{"formula": "NbVAu", "sg": "No. 65", "xc": "optB88-vdW", "remark": "doubtful: it includes the strain energy of another functional's geometry", "energy of mixing from Nb2Au and V2Au in the Fmmm structure [meV/atom]": 19.29}